DFT results

We ran r2SCAN + spin-orbit coupling on K2TlAsBr6 (space group R3) and found that its spin-orbit-induced spin splitting in the valence band is 0.00 meV, its valence-band spin-splitting coefficient α is 0.13 eV Å, its conduction-band split-off energy is 0.49 eV, its spin-splitting energy ΔE (CB) is 30 meV and its spin-splitting parameter α of the conduction band is 0.53 eV Å. When Sr3TeSe2 (space group P-3m1) is calculated with r2SCAN + spin-orbit coupling, the spin-orbit-induced spin splitting in the valence band is 0.00 meV, the valence-band spin-splitting coefficient α is 0.00 eV Å, the spin-splitting energy ΔE (CB) is 0.00 meV and the spin-splitting parameter α of the conduction band is 0.00 eV Å. We ran r2SCAN + spin-orbit coupling on CaHfO3 (space group R-3) and found that its spin-orbit-induced spin splitting in the valence band is 0.00 meV, its valence-band spin-splitting coefficient α is 0.00 eV Å, its spin-splitting energy ΔE (CB) is 0.00 meV and its spin-splitting parameter α of the conduction band is 0.00 eV Å. We ran r2SCAN + spin-orbit coupling on RaMg2S3 (space group Immm) and found that its spin-orbit-induced spin splitting in the valence band is 0.00 meV, its valence-band spin-splitting coefficient α is 0.00 eV Å, its spin-splitting energy ΔE (CB) is 0.00 meV and its spin-splitting parameter α of the conduction band is 0.00 eV Å. When SrZn(OH)4·H2O (space group P-1) is calculated with r2SCAN + spin-orbit coupling, the spin-orbit-induced spin splitting in the valence band is 0.00 meV, the valence-band spin-splitting coefficient α is 0.00 eV Å, the spin-splitting energy ΔE (CB) is 0.00 meV and the spin-splitting parameter α of the conduction band is 0.00 eV Å. When Cs2PdBr2F2 (space group Pmm2) is calculated with r2SCAN + spin-orbit coupling, the spin-orbit-induced spin splitting in the valence band is 64 meV, the valence-band spin-splitting coefficient α is 0.24 eV Å and the spin-splitting energy ΔE (CB) is 0.00 meV. When FrGaSeS (space group P-1) is calculated with r2SCAN + spin-orbit coupling, the spin-orbit-induced spin splitting in the valence band is 0.00 meV, the valence-band spin-splitting coefficient α is 0.00 eV Å, the spin-splitting energy ΔE (CB) is 0.00 meV and the spin-splitting parameter α of the conduction band is 0.00 eV Å. When Ca2Bi10O17 (space group Cm) is calculated with r2SCAN + spin-orbit coupling, the spin-orbit-induced spin splitting in the valence band is 5 meV, the spin-splitting energy ΔE (CB) is 12 meV and the spin-splitting parameter α of the conduction band is 0.25 eV Å. We ran r2SCAN + spin-orbit coupling on Cs4WF10 (space group I4) and found that its spin-orbit-induced spin splitting in the valence band is 0.00 meV and its spin-splitting energy ΔE (CB) is 0.00 meV. We ran r2SCAN + spin-orbit coupling on Na3Sr3SbAs2 (space group P-62m) and found that its spin-orbit-induced spin splitting in the valence band is 0.00 meV and its spin-splitting energy ΔE (CB) is 0.00 meV. When C3H9AlCl2OSi (space group P2_1/c) is calculated with r2SCAN + spin-orbit coupling, the spin-orbit-induced spin splitting in the valence band is 0.00 meV, the valence-band spin-splitting coefficient α is 0.00 eV Å, the spin-splitting energy ΔE (CB) is 0.00 meV and the spin-splitting parameter α of the conduction band is 0.00 eV Å. We ran r2SCAN + spin-orbit coupling on Sr5Si2As6 (space group Pbam) and found that its spin-orbit-induced spin splitting in the valence band is 0.00 meV, its valence-band spin-splitting coefficient α is 0.00 eV Å, its spin-splitting energy ΔE (CB) is 0.00 meV and its spin-splitting parameter α of the conduction band is 0.00 eV Å. We ran r2SCAN + spin-orbit coupling on BaCu2F8 (space group I422) and found that its spin-orbit-induced spin splitting in the valence band is 0.00 meV and its spin-splitting energy ΔE (CB) is 0.00 meV. We ran r2SCAN + spin-orbit coupling on C6H3Cl2OTl (space group P21/c) and found that its spin-orbit-induced spin splitting in the valence band is 0.00 meV, its valence-band spin-splitting coefficient α is 0.00 eV Å, its spin-splitting energy ΔE (CB) is 0.00 meV and its spin-splitting parameter α of the conduction band is 0.00 eV Å. When CuScS2 (space group R3m) is calculated with r2SCAN + spin-orbit coupling, the spin-orbit-induced spin splitting in the valence band is 1 meV and the spin-splitting energy ΔE (CB) is 0.00 meV. When CdHfTeO6 (space group P-31c) is calculated with r2SCAN + spin-orbit coupling, the spin-orbit-induced spin splitting in the valence band is 0.00 meV, the valence-band spin-splitting coefficient α is 0.00 eV Å, the spin-splitting energy ΔE (CB) is 0.00 meV and the spin-splitting parameter α of the conduction band is 0.00 eV Å.